DFT results

Within HSE, potassium thallium barium bromide (KTlBa2Br6) (R3) is found to have a computed band-gap energy of 5.22 eV.